## A15 V3Ni
r2SCAN results
Re(ε) at 633 nm: -14
imaginary part of the dielectric function at 633 nm: 41

## LaNi4Sn6 (No. 42)
r2SCAN results
Re(ε) at 633 nm: 0.04
imaginary part of the dielectric function at 633 nm: 22

## ScIrGa2 (P21/m)
r2SCAN results
Re(ε) at 633 nm: -4.7
imaginary part of the dielectric function at 633 nm: 17

## BaPt2Sn2 (P21/m)
r2SCAN results
Re(ε) at 633 nm: -9.8
imaginary part of the dielectric function at 633 nm: 16